Calculated properties

| Compound | Space group | Case | Method | Result |
|---|---|---|---|---|
| Pt3Sb2S2 | I213 | Mössbauer signal from 121Sb nuclei | r²SCAN | isomer shift against InSb (Sb) -2.90 mm/s; quadrupole coupling (Sb) -6.79 mm/s; field gradient Vzz (Sb) 15.5 ×10²¹ V/m²; field gradient's asymmetry (Sb) 0.00 |
| Gd4Sb3 | I-43d | 121Sb Mössbauer spectrum | r2SCAN+rVV10 | isomer shift against InSb (Sb) 1.61 mm/s; quadrupole coupling (Sb) -2.95 mm/s; field gradient Vzz (Sb) 6.72 ×10²¹ V/m²; field gradient's asymmetry (Sb) 0.00 |
| FeMnTiSb | F-43m | Mössbauer signal from 121Sb nuclei | r²SCAN | isomer shift against InSb (Sb) 3.58 mm/s; quadrupole coupling (Sb) 0.00 mm/s |
| Bi3Y6Sb2Te | C2/m | Mössbauer signal from 121Sb nuclei | r2SCAN+rVV10 | isomer shift against InSb (Sb) 1.59 mm/s; quadrupole coupling (Sb) 0.43 mm/s; field gradient Vzz (Sb) -0.99 ×10²¹ V/m²; field gradient's asymmetry (Sb) 0.70 |
| SnPd4Sb | Pnma | Mössbauer signal from 121Sb nuclei | r²SCAN | isomer shift against InSb (Sb) 1.00 mm/s; quadrupole coupling (Sb) -6.41 mm/s; field gradient Vzz (Sb) 14.6 ×10²¹ V/m²; field gradient's asymmetry (Sb) 0.65 |
| CdRb2SbH | P21/m | Mössbauer signal from 121Sb nuclei | r2SCAN+rVV10 | isomer shift against InSb (Sb) 0.78 mm/s; quadrupole coupling (Sb) -6.24 mm/s; field gradient Vzz (Sb) 14.2 ×10²¹ V/m²; field gradient's asymmetry (Sb) 0.79 |
| Ca2SbO2Se2 | C2/m | Mössbauer signal from 121Sb nuclei | r²SCAN | isomer shift against InSb (Sb) -2.89 mm/s; quadrupole coupling (Sb) 2.88 mm/s; field gradient Vzz (Sb) -6.56 ×10²¹ V/m²; field gradient's asymmetry (Sb) 0.75 |